Computed values

crystal, space group, theory, result
SnHf₃O₈, Immm, DFT-PBEsol, unit-cell volume 298.4 Å³; number of formula units Z 2
Cu₃AgCd₂Si₂S₄Te₄, C2, MACE-MPA-0 (machine-learned potential), unit-cell volume (Z = 2) 796.7 Å³; volume per atom 24.90 Å³
In₂BC₂, I4/mmm, hybrid DFT (HSE06), unit-cell volume 133.7 Å³; number of formula units Z 2
LiCu₂SbS₄, I4̄, HSE12s, unit-cell volume 324.8 Å³; number of formula units Z 2
Pd₂AsTe, P6̄m2, DFT (r2SCAN), unit-cell volume (4 atoms) 78.64 Å³
Nb₄VS₄, C2/m, DFT-PBEsol, unit-cell volume (36 atoms) 582.8 Å³; volume per atom 16.19 Å³
Sr₂CuSn₃, Cm, MACE-MPA-0 (machine-learned potential), unit-cell volume (Z = 2) 335.5 Å³
LiLu₄AlS₈, F4̄3m, optB88-vdW, unit-cell volume (Z = 4) 1278 Å³
Bi3SbSe6, P21/m, MACE-MPA-0 (machine-learned potential), unit-cell volume 620.4 Å³; number of formula units Z 2; volume per atom 31.02 Å³
KSi₃As₃, Pbam, DFT (r2SCAN), unit-cell volume (28 atoms) 715.4 Å³; volume per atom 25.55 Å³
Cs₃Cd₂Cl₂F₅, I4/mmm, DFT (r2SCAN), unit-cell volume (Z = 2) 544.3 Å³
WSiO₄, I4₁md, SOGGA, unit-cell volume (24 atoms) 225.1 Å³; volume per atom 9.381 Å³
pyrochlore In₂Ir₂O₇, -, SevenNet-l3i5 (machine-learned potential), unit-cell volume (Z = 8) 1032 Å³; volume per atom 11.73 Å³
Li₂MgCo₃O₈, C2/m, r2SCAN+U, unit-cell volume 266.6 Å³; number of atoms in the cell 28
Pt₄Ag, I4/m, EAM (force field), unit-cell volume 150.4 Å³; number of atoms in the cell 10; volume per atom 15.04 Å³
double perovskite Bi₂FeCrO₆, -, r2SCAN+U, unit-cell volume (hexagonal axes) 367.8 Å³; number of atoms in the cell 30
Ca₂IrInN, P4/mmm, rev-vdW-DF2, unit-cell volume 99.54 Å³; number of formula units Z 1
Mg₃PdGa, Pmmn, DFT-PBEsol, unit-cell volume 186.9 Å³; number of formula units Z 2
U2C3N, C2/m, DFT (r2SCAN), unit-cell volume 310.8 Å³; number of formula units Z 4; volume per atom 12.95 Å³
AuIn4, Ccce, DFT (r2SCAN), unit-cell volume 497.5 Å³; number of atoms in the cell 20
Cu₂CoSnS₄, Fmm2, SevenNet-0 (machine-learned potential), unit-cell volume (32 atoms) 629.0 Å³
TiRuOsO6, P42nm, r2SCAN+U, unit-cell volume (Z = 2) 191.7 Å³
famatinite-type Cu₃AsSe₄, -, r2SCAN+D4, unit-cell volume (16 atoms) 337.5 Å³
Ba₄Y₃AgAl₄O₁₅, P3m1, DFT (r2SCAN), unit-cell volume (54 atoms) 751.1 Å³